First-principles data

DFT-r2SCAN predicts that Ba$_6$Au$_3$Bi in P2$_1$/m, #11 has a Drude plasma frequency of 1.27 eV, a Fermi velocity v$_F$ (rms) of 2.16 ×10⁵ m/s, a product of resistivity and mean free path of 70.9 ×10⁻¹⁶ Ω m², a smallest principal plasma frequency of 1.11 eV, a largest principal plasma frequency of 1.45 eV and a resistivity scaling figure of merit ρλ for the best axis of 56.3 ×10⁻¹⁶ Ω m². DFT-r2SCAN predicts that LiGdAu$_2$ in P6$_3$/mmc, #194 has a Drude plasma frequency of 3.93 eV, a Fermi velocity v$_F$ (rms) of 4.90 ×10⁵ m/s, a product of resistivity and mean free path of 16.9 ×10⁻¹⁶ Ω m², a smallest principal plasma frequency of 3.58 eV, a largest principal plasma frequency of 4.55 eV and a resistivity scaling figure of merit ρλ for the best axis of 12.6 ×10⁻¹⁶ Ω m². DFT-r2SCAN predicts that BaIr$_2$GaB in I4mm, #107 has a Drude plasma frequency of 1.68 eV, a Fermi velocity v$_F$ (rms) of 3.93 ×10⁵ m/s, a product of resistivity and mean free path of 74.1 ×10⁻¹⁶ Ω m², a smallest principal plasma frequency of 1.34 eV, a largest principal plasma frequency of 1.82 eV and a resistivity scaling figure of merit ρλ for the best axis of 65.5 ×10⁻¹⁶ Ω m². DFT-r2SCAN gives YFeSi in Pnma, #62 a Drude plasma frequency of 1.51 eV, a Fermi velocity v$_F$ (rms) of 2.00 ×10⁵ m/s, a product of resistivity and mean free path of 46.0 ×10⁻¹⁶ Ω m², a smallest principal plasma frequency of 1.14 eV, a largest principal plasma frequency of 1.96 eV and a resistivity scaling figure of merit ρλ for the best axis of 29.8 ×10⁻¹⁶ Ω m².